Simulation summary

1. orthorhombic Fe4MoBSi (space group Cmc21): DFT (PBE) (remark: another spin order may be lower) total spin moment per formula unit 6.54 μB
2. triclinic CuGd3O6 (space group P-1): r2SCAN+U magnetic moment per formula unit 0.00 μB
3. cubic TiMg26O27 (space group Fm-3m): r2SCAN meta-GGA (remark: the magnetic order is undecided) total spin moment 2.00 μB/formula unit
4. LiB3 (space group P4/mbm): DFT (PBE) magnetic moment 0.00 μB/formula unit
5. tetragonal IrRhFe (space group P4/mmm): r2SCAN meta-GGA total spin moment per formula unit 0.00 μB
6. Cs4Pb5 (space group P21): r2SCAN meta-GGA total magnetic moment 0.00 μB/formula unit
7. SnBi4As3 (space group R3m): r2SCAN meta-GGA magnetic moment per formula unit 0.00 μB
8. B2 HfCo (space group Pm-3m): r2SCAN meta-GGA (remark: not the ground state) total spin moment 0.98 μB per formula unit
9. trigonal Ni2Pd (space group P-3m1): vdW-DF-cx magnetic moment per formula unit 1.62 μB
10. tetragonal Ni5Fe2V (space group I4/mmm): SCAN+rVV10 (remark: doubtful; another spin order may be lower) total magnetic moment 6.50 μB/formula unit
11. hexagonal SnHgCe (space group P63mc): DFT (PBEsol) (remark: another spin order may be lower) total magnetic moment per formula unit 1.01 μB
12. tetragonal Pd2HoSi2 (space group I4/mmm): HSE12 (remark: other calculations of this phase find no net moment) net moment per formula unit 4.06 μB